Compound & Space group & System & Theory & Remark & Result \\
\hline
BaUSi₂O₈ & Cmcm & - & hybrid DFT (HSE06) & - & calculated minimum direct energy gap 4.67 eV; calculated band-gap energy (incl. SOC) 4.37 eV; calculated E_g^dir (with SOC) 4.39 eV \\
Tl4Si5O12 & C2/c & (11-1) surface, ending in Tl (out of TlSi) over O, O, 2 O, Si (out of TlSi) and Tl, from the bulk band edges & hybrid DFT (HSE06) & - & surface electron affinity χ 2.1 eV \\
Ag₂Zn₅Ga & I4mm & - & DFT (r2SCAN) & - & Ga 4p orbital occupancy per atom 3.4; occupied Ga 4p band center relative to the Fermi level -4.13 eV \\
LaYO3 & R-3 & at 9 GPa & DFT-PBEsol & - & atomic volume 15 Å³ per atom \\
Hg₂TeS & P1 & uniaxial strain ∥ [100]: +1.2% & hybrid DFT (HSE06) & - & calculated band-gap energy 1.3 eV \\
SrRu₂C₂ & Fddd & 99Ru nuclear gamma resonance (NGR) spectrum & DFT (r2SCAN) & - & ruthenium isomer shift referenced to metallic ruthenium -0.15 mm/s; e²qQ for Ru 0.44 mm/s; V_zz at the Ru nucleus 5.67 ×10²¹ V/m²; Ru-site field-gradient asymmetry parameter 0.53 \\
Cs₃Li₃Bi₂ & R3̄m & - & WC & - & min. optical phonon freq. at Γ (imag. as negative) 33.34 cm^-1 \\
Mg₅TeSe₄ & I4̄m2 & V_{Mg} migration, ion charge: 2, path: the easiest & r2SCAN+rVV10 on a learned potential's paths & - & migration energy 0.42 eV \\
In2AlN3 & P3m1 & - & DFT (r2SCAN) & - & atomic volume 14 Å³ per atom \\
Sn₄SO₇ & R3 & - & PET-OMat-S (machine-learned potential) & - & atomic volume 13 Å³ per atom \\
ZrGe₂O₆ & P3̄1m & - & r2SCAN+rVV10 & - & E_f -2.5 eV per atom \\
Pd4Si & Cmmm & (001) surface, ending in half a plane of Pd over Pd2Si & DFT (r2SCAN) & - & shift of the outer Pd atoms toward the vacuum, relative to the slab midplane -0.17 angstrom \\
Ca₃LaRh & C2/m & - & DFT (r2SCAN) & metallic, and in good metals electrons carry most of the heat & bulk-to-shear modulus ratio 1.94; longitudinal wave speed c_L 3.50 km/s; shear sound velocity 1.93 km/s; average elastic wave velocity v_m 2.15 km/s; Debye temperature 196 K; glass limit of κ_lat 0.38 W/mK \\
B-Ta2O5 & C2/c & - & DFT (r2SCAN) & - & F_vib(50 K) 71 meV atom⁻¹; F_vib(100 K) 69 meV atom⁻¹; F_vib(200 K) 61 meV atom⁻¹; F_vib(298 K) 45 meV atom⁻¹; F_vib(600 K) -39 meV atom⁻¹; F_vib(1000 K) -205 meV atom⁻¹ \\
C16H6O8Pb2 & C2/m & - & r2SCAN+rVV10 & - & d_NN(H–C) 1.08 angstrom; d_NN(C–O) 1.27 angstrom; closest C–C contact distance 1.39 angstrom; d_NN(Pb–O) 2.31 angstrom \\
CuAgSn & F-43m & - & DFT (r2SCAN) & - & wavelength of the reflectance dip 470 nm; dip reflectivity R_dip 43 % \\